Simulation summary

r2SCAN meta-GGA gives Ca4MgRu (space group #15) a Neel temperature of 174 K, a mean-field ordering temperature of 493 K, a Curie–Weiss θ of 439 K, a magnon bandwidth of 601 meV and a spin-wave velocity v_sw (maximum) of 40 km s⁻¹.
r²SCAN+U predicts that MnGaNbO6 (space group P42nm) has a Neel temperature of 17 K, a mean-field ordering temperature of 23 K, a Curie–Weiss θ of 5.4 K, a magnon bandwidth of 5.8 meV and a spin-wave velocity v_sw (maximum) of 1.1 km s⁻¹.
r²SCAN+U predicts that Fr3Ni2F7 (space group #139) has a Neel temperature of 77 K, a mean-field ordering temperature of 144 K, a Curie–Weiss θ of -150 K, a magnon bandwidth of 37 meV and a spin-wave velocity v_sw (maximum) of 16 km s⁻¹.
r²SCAN+U gives Mg(VO)2(PO4)2 (space group P21/c) a Neel temperature of 5.2 K, a mean-field ordering temperature of 15 K, a Curie–Weiss θ of -6.5 K, a magnon bandwidth of 8.5 meV, a spin-wave velocity v_sw (maximum) of 1.9 km s⁻¹ and a minimum spin-wave velocity of 1.0 km s⁻¹.
r²SCAN+U+rVV10 gives vanadyl molybdate (VMoO5) (space group #85) a Neel temperature of 17 K, a mean-field ordering temperature of 37 K, a Curie–Weiss θ of -26 K, a magnon bandwidth of 22 meV, a spin-wave velocity v_sw (maximum) of 9.1 km s⁻¹ and a minimum spin-wave velocity of 0.09 km s⁻¹.
r2SCAN meta-GGA gives vanadium-gallium (V3Ga) (space group #225) (remark: With all its spins parallel, the crystal lies 233 meV per spin above this order in r2SCAN, which is far less than in the model. So its spins don't follow the model, and none of these values can be relied on; may be wrong, to judge by measurements) a Neel temperature of 2350 K, a mean-field ordering temperature of 2880 K, a Curie–Weiss θ of -1300 K, a magnon bandwidth of 1160 meV and a spin-wave velocity v_sw (maximum) of 270 km s⁻¹.
r2SCAN meta-GGA gives CaNi2Pt3 (space group #191) (remark: The state that began with all its spins parallel has lost its moments, and lies 13 meV per spin above this order in r2SCAN, which is far less than parallel spins do in the model. So its spins don't follow the model, and none of these values can be relied on) a Neel temperature of 88 K and a magnon bandwidth of 130 meV.
r²SCAN+U+rVV10 gives CsMn2InBr6 (space group #15) a Neel temperature of 8.9 K, a mean-field ordering temperature of 52 K, a Curie–Weiss θ of -55 K, a magnon bandwidth of 5.4 meV and a spin-wave velocity v_sw (maximum) of 3.1 km s⁻¹.
r2SCAN meta-GGA predicts that K3PtO2 (space group #58) has a Neel temperature of 1.8 K, a mean-field ordering temperature of 4.6 K, a Curie–Weiss θ of 1.7 K, a magnon bandwidth of 4.0 meV and a spin-wave velocity v_sw (maximum) of 0.88 km s⁻¹.
r²SCAN+U+rVV10 predicts that Hg3MnO2F6 (space group #164) has a Neel temperature of 2.3 K, a mean-field ordering temperature of 3.1 K, a Curie–Weiss θ of -3.0 K, a magnon bandwidth of 0.54 meV, a spin-wave velocity v_sw (maximum) of 0.38 km s⁻¹ and a minimum spin-wave velocity of 0.26 km s⁻¹.
r2SCAN meta-GGA gives SrCa2F7 (space group #12) a Neel temperature of 0.78 K, a mean-field ordering temperature of 1.8 K, a Curie–Weiss θ of -1.7 K, a magnon bandwidth of 0.99 meV and a spin-wave velocity v_sw (maximum) of 0.51 km s⁻¹.
r²SCAN+U gives Bi2CuPtO6 (space group #14) a Neel temperature of 15 K, a mean-field ordering temperature of 32 K, a Curie–Weiss θ of -6.3 K, a magnon bandwidth of 23 meV and a spin-wave velocity v_sw (maximum) of 9.2 km s⁻¹.